When monoclinic CdAu2Ag6Zn3 in C2/m is calculated with DFT-r2SCAN, the cell volume (24 atoms) is 402.3 Å³.

We ran DFT-PBEsol on In3TlSb2Bi2 in Cm and found that its cell volume (16 atoms) is 589.1 Å³.

We ran r²SCAN+rVV10 on tetragonal CuSc2Te2F4 in I41/amd and found that its cell volume is 669.2 Å³ and its number of atoms in the cell is 36.

When monoclinic Rb2BiCl3F2 in Pm is calculated with r²SCAN+rVV10, the cell volume (Z = 2) is 407.2 Å³.

We ran DFT-r2SCAN on tetragonal In3Al2N5 in I-4m2 and found that its cell volume (20 atoms) is 266.4 Å³ and its volume per atom is 13.32 Å³.

When hexagonal W3Mo2C5 in P-6m2 is calculated with vdW-DF2, the cell volume is 111.3 Å³ and the number of formula units Z is 1.

We ran DFT-HSE06 on monoclinic Ta12MoO33 in C2 and found that its cell volume (Z = 2) is 1268 Å³.

We ran DFT-PBEsol on cubic ZrRu2Sn in Fm-3m and found that its cell volume is 261.8 Å³ and its number of formula units Z is 4.

When Li2ThS3 in C2/m is calculated with DFT-r2SCAN, the cell volume (Z = 4) is 512.9 Å³.

When CdZnO2 in Pmmm is calculated with DFT (LDA), the cell volume is 47.10 Å³ and the number of atoms in the cell is 4.

When BaSrV2S6 in P-6m2 is calculated with MACE-MPA-0 (machine-learned potential), the cell volume (10 atoms) is 215.9 Å³.

We ran r²SCAN0 on monoclinic GdCd4O(BO3)3 in Cm and found that its cell volume is 427.0 Å³ and its number of atoms in the cell is 36.